Crystal; Space group; Case; Method; Median speed (heat carriers along the best direction) [km/s]; Median lifetime (heat carriers along the best direction) [ps]
Nd2SnS5; Pbam; at 300 K; DFT (r2SCAN); 2.0; 5.7